Calculated properties

compound, space group, method, result
VNbC2, Pmm2, r2SCAN, unit cell volume 41.75 Å³; number of atoms in the cell 4
PbO, P4/nmm, LDA, cell volume (4 atoms) 69.90 Å³; volume per atom 17.47 Å³
NbTa2Mo3, Amm2, r2SCAN, unit cell volume 200.2 Å³; number of atoms in the cell 12; volume per atom 16.69 Å³
wurtzite BAs, P63mc, r2SCAN, unit cell volume 54.77 Å³; number of formula units Z 2
BaTeSe2, P4mm, PBEsol, unit cell volume 121.6 Å³; number of formula units Z 1
La3Au4Ge4, Immm, r2SCAN, cell volume (22 atoms) 487.1 Å³
Ag2BiGaSe4, I-4, MACE-MPA-0 (machine-learned potential), unit cell volume (16 atoms) 469.3 Å³
KNa2, P63/mmc, r2SCAN, unit cell volume 592.6 Å³; number of formula units Z 4; volume per atom 49.38 Å³